{"compound": "titanite-type CaGe2O5", "space_group": "C2/c", "system": "Ca and Ge on each other's sites, charge: 0", "method": "r2SCAN meta-GGA", "antisite pair formation energy (nearby sites) [eV]": 4.90}
{"compound": "CuScSi", "space_group": "P21/m", "method": "r2SCAN meta-GGA", "interband contribution to ε2 at 3 eV": 14, "interband contribution to ε2 at 5 eV": 9.2}
{"compound": "YRhBi2", "space_group": "P4/nmm", "method": "r²SCAN+rVV10", "EFG tensor eigenvalue Vzz for Y [×10²¹ V/m²]": -2.31, "EFG asymmetry (Y)": 0.00, "EFG tensor eigenvalue Vzz for Rh [×10²¹ V/m²]": -1.95, "EFG asymmetry (Rh)": 0.00}
{"compound": "La2Ni5Si4", "space_group": "Fmmm", "method": "r2SCAN meta-GGA", "bare conduction-electron plasma energy Ep [eV]": 3.81, "minimum principal-axis bare plasma energy ħω_p,min [eV]": 3.58, "energy of the lowest-lying plasmon [eV]": 15.55, "solar energy absorption of an opaque layer [%]": 48, "daylight transmittance of a 10 nm film [%]": 34, "width of the hyperbolic frequency range [eV]": 0.00}
{"compound": "Sb2Te3/InSe van der Waals heterostructure", "method": "HSE06 with r²SCAN's spin-orbit shift", "calculated energy gap of InSe [eV]": 2.388, "calculated energy gap of Sb2Te3 [eV]": 0.718}
{"compound": "Br6NaRe", "space_group": "C2/m", "method": "r²SCAN+rVV10", "Fermi-level density of states g(EF) in the presence of SOC [per eV per atom]": 0.40}
{"compound": "CoRhBr6", "space_group": "R-3", "method": "GGA-PBEsol", "cell volume per atom [Å³/atom]": 22.9}
{"compound": "BPrPt3", "space_group": "P4mm", "system": "holes", "method": "r²SCAN + SOC", "remark": "The undoped crystal's own electrons and holes change the coefficient by 10 μV/K or more up to 10²¹ per cm³ at 300 K, up to 10²¹ at 600 K and up to 10²¹ at 900 K, and the second set's often at heavier doping and lower temperature too. Those values, of which some even have their sign reversed, hang on the overlap, and on giving electrons and holes the same relaxation time. r2SCAN can close a real gap. In the DFT code and without spin-orbit coupling, HSE06 gives these bands no gap", "Seebeck coefficient at 300 K and a carrier concentration of 1e+18 cm⁻³ [uV/K]": -2, "Seebeck coefficient at 300 K and a carrier concentration of 1e+19 cm⁻³ [uV/K]": -2, "Seebeck coefficient at 300 K and a carrier concentration of 1e+20 cm⁻³ [uV/K]": -2, "Seebeck coefficient at 300 K and a carrier concentration of 1e+21 cm⁻³ [uV/K]": 0}
{"compound": "W3Se4S2", "space_group": "P-6m2", "system": "S vacancy", "method": "r²SCAN+rVV10 with HSE06 band edges", "remark": "further charges may be stable; The perfect crystal gains by a distortion that a defect or a carrier set off in another calculation, so it is probably unstable at 0 K, and these numbers are for the undistorted form", "number of unpaired electrons (q = 0)": 0.00, "number of unpaired electrons (q = -1)": 1}
{"compound": "La2S5SnZn", "space_group": "Cmc21", "system": "electron transport", "method": "r²SCAN + SOC", "remark": "The undoped crystal's own electrons and holes change the coefficient by 10 μV/K or more up to 10¹⁹ per cm³ at 900 K, and the second set's often at heavier doping and lower temperature too. Those values hang on the gap, and on giving electrons and holes the same relaxation time. r2SCAN usually makes a gap too narrow. HSE06 gives these bands a gap of 1.09 eV", "Seebeck coefficient at 900 K and a carrier concentration of 1e+18 cm⁻³ [uV/K]": -220, "Seebeck coefficient at 900 K and a carrier concentration of 1e+19 cm⁻³ [uV/K]": -420, "Seebeck coefficient at 900 K and a carrier concentration of 1e+20 cm⁻³ [uV/K]": -247, "Seebeck coefficient at 900 K and a carrier concentration of 1e+21 cm⁻³ [uV/K]": -70}
{"compound": "strontium hydride chloride (SrHCl)", "space_group": "P4/nmm", "system": "holes", "method": "HSE06 + SOC", "remark": "The holes are so heavy that they may hop rather than move in bands, which the calculation assumes", "Seebeck coefficient at 600 K and a carrier concentration of 1e+18 cm⁻³ [uV/K]": 816, "Seebeck coefficient at 600 K and a carrier concentration of 1e+19 cm⁻³ [uV/K]": 618, "Seebeck coefficient at 600 K and a carrier concentration of 1e+20 cm⁻³ [uV/K]": 419, "Seebeck coefficient at 600 K and a carrier concentration of 1e+21 cm⁻³ [uV/K]": 217}
{"compound": "BaCuTe3Y", "space_group": "Cmcm", "system": "copper monovacancy (V_Cu), in the growth that favours it most", "method": "r²SCAN+rVV10 with HSE06 band edges", "formation energy in the +1 charge state with the Fermi level at the valence band maximum [eV]": 1.19, "formation energy in the 0 charge state with the Fermi level at the valence band maximum [eV]": 0.56, "formation energy in the -1 charge state with the Fermi level at the valence band maximum [eV]": 0.58}
{"compound": "GaKTe2", "space_group": "I4/mcm", "method": "a fit to the RPA's screening (on r²SCAN's bands)", "inverse range of the dielectric screening [Å⁻¹]": 1.15}
{"compound": "BaP3Pd5", "space_group": "Cmcm", "method": "r2SCAN meta-GGA", "shortest Pd–P bond length [Å]": 2.30, "shortest Ba–P bond length [Å]": 3.38}
{"compound": "CaCuO2", "space_group": "Cmmm", "method": "HSE06 hybrid DFT", "cell volume per atom [Å³/atom]": 11.7}
{"compound": "BiS4U", "space_group": "P2/m", "method": "r²SCAN+rVV10", "E_form [eV/atom]": -1.05}
{"compound": "Ga3Hf3Nb2", "space_group": "P63/mcm", "method": "r2SCAN meta-GGA", "Re(ε) at 633 nm": 4.4, "imaginary dielectric function ε2(633 nm)": 26}
{"compound": "Zr6GeBi2", "space_group": "P-62c", "method": "MACE-MPA-0 (machine-learned potential)", "bulk modulus B0 [GPa]": 105}
{"compound": "Pn-3m SiC2N4(100) on I41/a ZrGeO4(001)", "method": "r²SCAN+rVV10", "work of separation [J m-2]": 1.13, "shortest interatomic distance across the interface [Å]": 1.68, "interfacial dipole energy [eV]": 1.13}
{"compound": "BaIn4Sn2", "space_group": "P42/mnm", "method": "r2SCAN meta-GGA", "average Bader volume of Ba [Å3]": 30.9, "average Bader volume of In [Å3]": 27.9, "average Bader volume of Sn [Å3]": 34.7}
{"compound": "Co2SnZn", "space_group": "Fm-3m", "system": "+1.6% biaxial strain in the (110) plane", "method": "PBEsol+DMFT", "largest screened d-shell local moment in the paramagnetic phase [μB]": 0.297, "highest instantaneous on-site magnetic moment of the d electrons [μB]": 1.367, "quasi-particle mass in units of the bare band mass": 1.696}
{"compound": "Cs3IrNaO4", "space_group": "C2/c", "method": "r2SCAN meta-GGA", "shortest Ir–O bond length [Å]": 1.92, "shortest Na–O bond length [Å]": 2.27, "shortest Cs–O bond length [Å]": 2.97}
{"compound": "Cu5PtZn6", "space_group": "Immm", "system": "(001) surface, 17.2 Å film", "method": "MACE-MPA-0 (machine-learned potential)", "surface energy per unit area [J m-2]": 1.20}
{"compound": "BPdPt", "space_group": "Pmn21", "method": "r2SCAN meta-GGA", "small-sphere absorption in water over the 400–700 nm range [μm²/μm³]": 15, "small-sphere absorption in water over the 700–1350 nm range [μm²/μm³]": 7.4}
{"compound": "LiN4Na3O12", "space_group": "R32", "method": "r2SCAN meta-GGA", "modulus of the lithium nuclear quadrupole coupling e²Qq/h [MHz]": 0.028, "highest Li NQR frequency [MHz]": 0.014}
{"compound": "NSbZr6", "space_group": "R-3", "method": "r2SCAN meta-GGA", "reflectivity at 450 nm [%]": 53, "reflectivity at 550 nm [%]": 52, "reflectivity at 633 nm [%]": 52, "reflectivity at 650 nm [%]": 53}
{"compound": "GaPd2Sc", "space_group": "Fm-3m", "system": "(111) surface, terminated by a half layer of Pd, with Sc beneath", "method": "r2SCAN meta-GGA", "work function φ [eV]": 3.55}
{"compound": "Cu2S2SiTe2Zn", "space_group": "C2", "system": "chromium substituting for silicon (Cr_Si)", "method": "the study of a defect (r²SCAN, against HSE06's band edges)", "defect formation energy for a midgap Fermi level, minimized over the allowed atomic chemical potentials [eV]": 1.09}
{"compound": "Bi4SSe5", "space_group": "C2/m", "method": "r²SCAN+rVV10", "K/G": 1.68, "P-wave velocity VP [km/s]": 2.96, "sound velocity vT (shear mode) [km/s]": 1.70, "average sound speed v_avg [km/s]": 1.89, "Debye characteristic temperature [K]": 182, "minimum phonon thermal conductivity [W/(m K)]": 0.37}
{"compound": "MnSSe", "space_group": "R3m", "method": "r²SCAN+rVV10", "vibrational Helmholtz energy A_vib at 50 K [meV per atom]": 38, "vibrational Helmholtz energy A_vib at 100 K [meV per atom]": 35, "vibrational Helmholtz energy A_vib at 200 K [meV per atom]": 20, "vibrational Helmholtz energy A_vib at 298 K [meV per atom]": -5, "vibrational Helmholtz energy A_vib at 600 K [meV per atom]": -124, "vibrational Helmholtz energy A_vib at 1000 K [meV per atom]": -340}
{"compound": "MgTiPd2Sb2", "space_group": "I-42d", "method": "r2SCAN meta-GGA", "modulus of the titanium nuclear quadrupole coupling e²Qq/h [MHz]": 1.86, "highest Ti NQR frequency [MHz]": 0.399, "EFG tensor eigenvalue Vzz for Sb [×10²¹ V/m²]": -3.88, "EFG asymmetry (Sb)": 0.57, "modulus of the antimony nuclear quadrupole coupling e²Qq/h [MHz]": 50.9, "highest Sb NQR frequency [MHz]": 14.5}
{"compound": "Ag2Ba8In3", "space_group": "Cmmm", "method": "r2SCAN meta-GGA", "Drude plasma frequency [eV]": 1.98, "RMS Fermi velocity [×10⁵ m/s]": 2.76, "product of resistivity and mean free path [×10⁻¹⁶ Ω m²]": 37.7, "ωp,min [eV]": 1.61, "max. plasma freq. [eV]": 2.13, "best-axis ρλ [×10⁻¹⁶ Ω m²]": 32.1}